Task: estimate the r2SCAN+rVV10 result for ordered Ba0.25Sr0.75S (Cmmm) (at T = 300 K).
Answer: κ_lat 6.9 W/m-K, monoisotopic lattice thermal conductivity 6.9 W/m-K, lattice thermal conductivity at a grain size of 100 nm 3.7 W/m-K, lattice heat diffusivity 5.0 mm²/s, heat capacity at constant volume (Cv) 1.38 MJ/(m³ K) and heat-capacity-weighted anharmonic phonon linewidth as a percentage of frequency 1.3

Q: What does N12 give for Y6C2N (C2/m)?
A: The calculated band-gap energy is 0.0 eV.

Task: estimate the SevenNet-0 (machine-learned potential) result for MnFeNi (Imm2).
Answer: lowest ω_opt(Γ) (< 0 if imaginary) 117.7 1/cm

Q: What does DFT (r2SCAN) give for Mg on Ti's site next to N on O's site in anatase TiO2 (I41/amd) (remark: Mg_Ti–N_O(+5) has rearranged away from the named sites; Mg_Ti–N_O(+5) may not be converged)?
A: The metastable charge-state transition level (+4/+5) referenced to the VBM is 2.10 eV.

Q: What does hybrid DFT (HSE06) give for UBr4F (I4/m)?
A: The calculated direct gap Eg^dir is 2.78 eV.

Q: What does r2SCAN shifted to the HSE06 gap give for Ag3Bi3GeS8 (R-3m)?
A: The real part of the refractive index at 589 nm with the electric field perpendicular to c is 4.07 and the refractive index along the c axis at 589 nm is 3.68.

Q: What does DFT (r2SCAN) give for V6Mo5Al (Immm)?
A: The Re(ε) at 633 nm is -4.7 and the ε2 at 633 nm is 30.

Task: estimate the MACE-MPA-0 (machine-learned potential) result for NdCu2BiO2Se2 (P4mm) (remark: without LO-TO splitting).
Answer: highest phonon wavenumber at q = 0 (without LO–TO splitting) 409 1/cm

Task: estimate the r2SCAN with HSE06 band edges result for a native O interstitial (O_i) in Dy(IO3)3 (P2_1/c) (remark: 4f levels left out).
Answer: charge-state transition level (+2/+3) under the CBM 4.74 eV, charge-state transition level (+1/+2) referenced to the VBM 1.16 eV, charge-state transition level (+1/+2) under the CBM 3.74 eV, charge-state transition level (0/+1) referenced to the VBM 1.37 eV and charge-state transition level (0/+1) under the CBM 3.53 eV

Task: estimate the r2SCAN+rVV10 result for BaCaMgAsP (Cmc2_1).
Answer: rms vibrational amplitude of Ba in the a direction at 298 K 0.098 Å, rms displacement of Ba along the b axis at 298 K 0.097 Å, u_rms,∥c(Ba, 298 K) 0.133 Å, rms vibrational amplitude of Ca in the a direction at 298 K 0.096 Å, rms displacement of Ca along the b axis at 298 K 0.113 Å and u_rms,∥c(Ca, 298 K) 0.092 Å

Q: What does hybrid DFT (HSE06) give for the (130) face of BaGdAuSe3 (Cmcm) (Au-terminated, with BaSe beneath, from the bulk band edges)?
A: The valence band maximum below the vacuum level is 4.5 eV.

Task: estimate the DFT (r2SCAN) result for Al3Np(BO3)4 (C2).
Answer: E above hull 0.0 meV/atom, energy of cohesion 6.71 eV per atom, density ρ 4.97 g/cc and ΔHf (incl. SOC) -2.993 eV per atom

Task: estimate the DFT (PBEsol) result for Mg4CdSnS6 (P2/m).
Answer: bulk modulus B0 75 GPa

Q: What does r2SCAN with HSE06 band edges give for Al-site Mn (Mn_Al) in BeAl2SiN4 (I-42m) (in the growth limit that most favours this defect)?
A: The formation energy in the +4 charge state with the Fermi level at the valence band maximum is -1.45 eV, the formation energy in the +3 charge state with the Fermi level at the valence band maximum is -2.04 eV, the formation energy in the +2 charge state with the Fermi level at the valence band maximum is -2.27 eV, the formation energy in the 0 charge state with the Fermi level at the valence band maximum is 1.45 eV and the formation energy in the -1 charge state with the Fermi level at the valence band maximum is 4.42 eV.

Q: What does hybrid DFT (HSE06) give for the (111) surface of UGe3 (Pm-3m) (4.8 Å film)?
A: The density of states within about 0.2 eV of the Fermi energy is 0.830 states/eV per atom.

Q: What does DFT (r2SCAN) give for Dy6WO12 (R-3)?
A: The atomic volume is 13 Å^3/atom.

Task: estimate the DFT (r2SCAN) result for Ca5YPt6 (Cmmm).
Answer: principal EFG component Vzz at the Y site 0.46 ×10²¹ V/m² and η of the EFG at Y 0.87

Task: estimate the DFT (r2SCAN) result for a neutral Zr-site vacancy (V_Zr) in Ni2ZrSb (P6_3/mmc) (Zr-rich conditions).
Answer: formation energy without structural relaxation 4.10 eV and total moment difference (final − initial) 0.0 Bohr magnetons

Q: What does DFT (r2SCAN) give for Sc2MgZr4 (Cmmm)?
A: The volume scaling exponent of the magnetic moment is 11.6 and the bulk modulus under hydrostatic loading is 62.6 GPa.

Task: estimate the r2SCAN+U result for Ni5(PO4)4 (P-1).
Answer: elastic stiffness constant C45 14.2 GPa, elastic stiffness constant C46 -10.3 GPa and elastic stiffness constant C56 5.5 GPa

Task: estimate the the study of a defect (r2SCAN, against HSE06's band edges) result for S-site P (P_S) in CuSCN (P6_3mc).
Answer: formation energy of the defect with the Fermi level at mid-gap, under growth conditions that favour it 1.01 eV

Q: What does r2SCAN+rVV10 give for quaternary Heusler CrFeCoGe?
A: The lowest ω_opt(Γ) (< 0 if imaginary) is 234.2 1/cm.

Q: What does r2SCAN shifted to the HSE06 gap give for NaLi2RhCl6 (R3)?
A: The threshold energy for direct absorption of 1 per micrometer is 3.52 eV, the calculated absorption onset energy minus bandgap is 0.05 eV, the threshold energy for direct absorption of 10 per micrometer is 3.69 eV, the α_direct at λ = 589 nm is 0.00 per μm and the ideal PCE at 0.5 μm absorber thickness (direct transitions only) is 1.2 %.

Q: What does DFT (r2SCAN) give for NbPt2 (Fd-3m) (on the lattice of NbCo2) (remark: without LO-TO splitting)?
A: The highest phonon wavenumber at q = 0 (without LO–TO splitting) is 505 1/cm.

Task: estimate the DFT (r2SCAN) result for EuCN2 (Pnma).
Answer: C–N nearest-neighbor distance 1.23 Å and Eu–N nearest-neighbor distance 2.57 Å

Q: What does HSE06 + spin-orbit coupling give for conduction electrons in SrCa2N2 (P-3m1)?
A: The max. power factor/τ (T = 300 K) is 14 ×10¹⁰ W/(m K² s), the max. power factor/τ (T = 600 K) is 39 ×10¹⁰ W/(m K² s) and the max. power factor/τ (T = 900 K) is 62 ×10¹⁰ W/(m K² s).

Task: estimate the PET-OMAD-S (machine-learned potential) result for ordered Zn0.5Hg0.5Se0.5Te0.5 (P3m1) (-3% (001) biaxial strain) (remark: without LO-TO splitting).
Answer: highest phonon wavenumber at q = 0 (without LO–TO splitting) 219 1/cm

Q: What does DFT (r2SCAN) give for Na3Sc2NpSe6 (C2/m)?
A: The valence-band separation Ev1 − Ev2 within the VBM spin channel is 0.04 eV.

Task: estimate the DFT (PBEsol) result for ordered Be2MgSe0.5Te2.5 (Cm) (under an applied pressure of 2 GPa) (remark: doubtful).
Answer: conduction-band effective mass 0.37 m_0

Q: What does DFT (r2SCAN) give for Ca2MgCu6 (P-3m1)?
A: The bulk modulus B0 is 65 GPa.

Task: estimate the PET-OMAD-S (machine-learned potential) result for IrPt2Al2 (P-3m1) (under an applied pressure of 5 GPa).
Answer: lowest ω_opt(Γ) (< 0 if imaginary) 127.0 1/cm

Q: What does DFT (r2SCAN) give for TaAl3 on top of AlN(000-1)?
A: The specific interface energy γi is 1.85 J m⁻².